DFT results

HSE predicts that hafnium incorporated on the indium sublattice next to the oxygen vacancy in ZnGaInO<sub>4</sub> (No. 10) (chemically ordered alloy) (remark: shallow levels aren't counted) has a highest stable charge of 3 e and a lowest stable charge of 1 e.